Simulation summary

Calculations on MnNi$_6$Al (P4/mmm) with r2SCAN meta-GGA yield an ε$_2$^inter(3 eV) of 13 and an ε$_2$^inter(5 eV) of 6.8. With rVV10, we obtain for Sn2SiS2Se4 (P3m1) a C$_{33}$ of 33.93 GPa, a C$_{44}$ of 9.44 GPa and a ν$_{VRH}$ of 0.287. Calculations on LiV(PO4)F (P-1) with r2SCAN+U shifted to the HSE06 gap yield a direct optical absorption onset E$_{onset}$ at 1 μm⁻¹ of 3.24 eV, a theoretical excess of the optical onset over the energy gap of 0.14 eV, a direct optical absorption onset E$_{onset}$ at 10 μm⁻¹ of 5.28 eV, an optical absorption coefficient for vertical transitions at a wavelength of 589 nm of 0.00 per μm and a η$_{max}$ of an ideal 0.5 μm thick solar cell (direct transitions only) of 2.1 %. With r2SCAN meta-GGA, we obtain for Pd2AgCd3 (P4/mmm) a nearest-neighbour Pd–Cd distance of 2.82 Å and a nearest-neighbour Ag–Cd distance of 2.96 Å. Calculations on MnCoP$_2$ (Pmn2$_1$) with r2SCAN meta-GGA yield a mean Bader charge on manganese atoms of 0.69 e, a mean Bader charge on cobalt atoms of 0.21 e and a mean Bader charge on phosphorus atoms of -0.45 e. With DFT (PBEsol), we obtain for Co$_9$ZnGa$_2$ (P4/mmm) (-3% biaxial strain in the (001) plane) a strain perpendicular to the (001) plane of 4.645 %. Calculations on ScMgInGa (Pmmm) with r2SCAN meta-GGA (remark: metallic, and in good metals electrons carry most of the heat) yield a κ$_e$ (Wiedemann–Franz, 300 K) of 78 W m-1 K-1, a bulk-to-shear modulus ratio of 1.32, a longitudinal acoustic velocity of 5.10 km/s, a transverse sound velocity of 3.13 km/s, an average sound velocity of 3.46 km/s, a Debye characteristic temperature of 380 K and a κ$_L$,min of 0.86 W m-1 K-1. Calculations on Li$_3$AuSe$_2$ (Ibam) with r2SCAN meta-GGA yield a mean Bader atomic volume of lithium of 3.8 Å³, a mean Bader atomic volume of gold of 29.7 Å³ and a mean Bader atomic volume of selenium of 38.0 Å³. Calculations on C$_6$H$_{12}$N$_2$O$_5$ (C2/c) with r2SCAN+rVV10 shifted to the HSE06 gap yield a static refractive index n(0) of 1.58, a high-frequency dielectric constant of 2.48, a n(589 nm) of 1.59, a birefringence Δn at long wavelengths of 0.083, a Δn at 589 nm of 0.087 and a reciprocal dispersive power of 67. Calculations on KPaVO$_4$ (Imma) with r2SCAN+U yield an electron effective mass for density of states calculations of 16 m₀, a N$_c$ at 300 K of 1.5e+21 cm⁻³, a spacing of the two lowest conduction bands in the spin channel of the CBM of 0.09 eV, an effective mass of a hole (m*$_h$) of 32 m₀, a hole density-of-states effective mass of 21 m₀ and a 300 K effective density of valence-band states N$_V$ of 2.3e+21 cm⁻³. Calculations on MgCoNi (Amm2) with r2SCAN meta-GGA yield a max. atomic moment of 1.86 μB, a saturation magnetization of 0.59 T, an absolute spin polarisation at the Fermi level of 42 % and an energy advantage of parallel spin alignment over the best alternative arrangement of 20 meV per magnetic atom. Calculations on Mo$_8$P$_5$ (Pm) with r2SCAN meta-GGA yield an absorptive part ε$_2$ of the interband dielectric function averaged from 800 to 2500 nm of 50.